DFT results

Cr₄HfSe₈ in P-3m1 / HSE06 / net magnetic moment μ: 0.92 μB per atom
ordered LiTa₀.₅Nb₀.₅O₃ in R3 / Boltzmann equation in r2SCAN / coherence fraction κ_C/(κ_P + κ_C) at 300 K from r2SCAN BTE calculations: 9.00 % / lattice thermal conductivity anisotropy ratio κ_max/κ_min at 300 K (BTE, r2SCAN): 1.33 / lowest directional κ_L at 300 K (r2SCAN, phonon BTE): 4.42 W m-1 K-1 / mean relative phonon linewidth at 300 K (BTE, r2SCAN): 2.80 % / average κ_L (r2SCAN, 300 K): 4.91 W m-1 K-1
Sb₈Te₃ in C2/m / TM / density of states within about 0.4 eV of the Fermi energy: 0.195 states/eV per atom
Ta₃CrMo₂ in P4/mmm, on the lattice of Ta3WMo2 / MS-B86bl / calculated bandgap energy: 0.00 eV
BaLaPdSe₃ in Cmcm / r2SCAN+rVV10 / orbital-resolved DOS at E_F for Ba 5d (eV⁻¹ per Ba atom): 0.12 / orbital-resolved DOS at E_F for La 5d (eV⁻¹ per La atom): 0.23 / orbital-resolved DOS at E_F for La 4f (eV⁻¹ per La atom): 0.11 / orbital-resolved DOS at E_F for Pd 4d (eV⁻¹ per Pd atom): 1.68 / orbital-resolved DOS at E_F for Se 4p (eV⁻¹ per Se atom): 0.71
CdCN₂(11-20)/hexagonal MoTe₂(0001) / r2SCAN+rVV10 / ideal work of separation: 0.393 J m⁻² / shortest distance across the interface: 3.16 Å / interface dipole (ID): 0.254 eV
SrIrPd₂Ga₄ in R-3m / r2SCAN / ε_2^inter(0.5 eV): 24 / ε_2^inter(0.75 eV): 27 / ε_2^inter(1 eV): 21 / ε_2^inter(1.25 eV): 15 / ε_2^inter(1.5 eV): 23 / ε_2^inter(2 eV): 12
Ba3Sc2O5Br2 in I4/mmm / r2SCAN+rVV10 / enthalpy of formation: -3.32 eV atom⁻¹
thortveitite-type indium germanate, germanium-site silver (Ag(Ge)), 1 in 6 / PBEsol / cell spin magnetic moment: 1 μ_B / largest atomic spin magnetic moment: 0.356 μ_B
ordered HgSe₀.₈Te₀.₂ in R3m / PET-OMat-S (machine-learned potential) / lowest zone-center optical phonon frequency (negative if imaginary): 16.70 cm^-1
PdAuSe₄ in C2/m / r2SCAN / density of states at the Fermi energy including spin-orbit interaction: 0.35 per eV per atom
MgNbB4 in Immm, (001) surface / r2SCAN / surface energy per unit area: 2.98 J m⁻²
Ta₄VRu₃ in P4/mmm / r2SCAN / real part of the dielectric function at 633 nm: 2.7 / imaginary permittivity ε″ at 633 nm: 37
wurtzite aluminum nitride, oxygen-gallium pair (O(N)–Ga(Al)) / PBE0 / binding energy of the complex (positive = bound) for (Ga(Al)–O(N)) (q = +1) from Ga(Al) (q = 0) + O(N) (q = +1): 0.00 eV / binding energy of the complex (positive = bound) for (Ga(Al)–O(N)) (q = -1) from Ga(Al) (q = 0) + O(N) (q = -1): 1.16 eV
tetragonal ZrO₂(001)/cubic GeTe(100) / r2SCAN+rVV10 with HSE06 band edges / valence-band offset (ZrO₂ minus GeTe): -4.57 eV / conduction-band offset (ZrO₂ minus GeTe): 0.837 eV
BaSn₂O₃(111) surface in C2/c, Sn-terminated, with Ba beneath, from the bulk band edges / r2SCAN / surface EA: 2.54 eV
Y₂SiWO₈ in I-4 / MACE-MPA-0 (machine-learned potential) / V/N: 12.1 Å3/atom
Ga2S3 in Cm / r2SCAN and r2SCAN+rVV10 / electronic contribution to the dielectric constant: 4.93 / ε_ionic: 3.20 / n: 2.22 / birefringence: 0.126 / sub-gap reflectivity R: 0.143 / high-frequency polarizability α_∞: 15.8 Å³ per formula unit [measured: Ga2S3 (β, monoclinic, Cc): size of the birefringence 0.0239 (single crystal); Ga2S3 (γ, F-43m): electronic permittivity 5.8 (298 K, infrared reflectivity)]
ordered SrIn₀.₅Ga₀.₅ in P4/mmm / r2SCAN / V/N: 31.8 Å3/atom
C₁₅H₁₃Cl₄N₃Zn in Imm2 / r2SCAN+rVV10 / b-axis electron effective mass: 0.93 m_e / electron effective mass along c: 1.3 m_e / electron effective mass along the a axis: 2.9 m_e
AgSeF₆ in Fm-3m / MS1 / density of states within about 0.2 eV of the Fermi energy: 0.150 states/eV per atom
ZrIr₄Zn₂Ga in P4/mmm / r2SCAN / V/N: 14.6 Å3/atom
VAu₅As in P4/mmm / PBEsol (remark: not the ground state) / V/N: 17.9 Å3/atom
TiTaVRh in P4mm / r2SCAN / product of resistivity and electron mean free path along the least favourable axis: 40.7 ×10⁻¹⁶ Ω m²
Na₂UF₈ in I4/mmm / r2SCAN with HSE06 band edges (remark: only lower bounds) / Fermi-level limit for hole doping measured upward from the top of the valence band: 2.01 eV
PtP₂S₆ in C2, p-type carriers / HSE06 with spin–orbit coupling / max. power factor/τ (T = 300 K): 8.4 ×10¹⁰ W/(m K² s) / max. power factor/τ (T = 600 K): 20 ×10¹⁰ W/(m K² s) / max. power factor/τ (T = 900 K): 28 ×10¹⁰ W/(m K² s)
C7H16ClNO4 in P21 / r2SCAN+rVV10 / m_h* (∥ b): 5.5 m_e / effective mass of holes in the a direction: 13 m_e
Mg₄NbPt₅ in P4/mmm / r2SCAN / ε_2^inter(0.5 eV): 66 / ε_2^inter(0.75 eV): 50 / ε_2^inter(1 eV): 45 / ε_2^inter(1.25 eV): 35 / ε_2^inter(1.5 eV): 26 / ε_2^inter(2 eV): 18
Sc₂AuGa₃ in P3m1 / r2SCAN / enthalpy of formation: -0.75 eV atom⁻¹
P4mm PbTiO3(100) on Fm-3m SrF2(110) / r2SCAN+rVV10 with HSE06 band edges / valence-band offset (PbTiO₃ minus SrF₂): 3.26 eV / conduction-band offset (PbTiO₃ minus SrF₂): -2.95 eV
ordered Ti₀.₅Hf₀.₅Ga₃ in P4/mmm, on the lattice of ScHfGa6 / PBEsol (remark: doubtful) / density of states within about 0.2 eV of the Fermi energy: 0.557 states/eV per atom
SrLi₂SiTe₄ in I-42m, +2.4% biaxial strain in the (001) plane, other dimensions held / r2SCAN / lowest zone-center optical phonon frequency (negative if imaginary): 52.65 cm^-1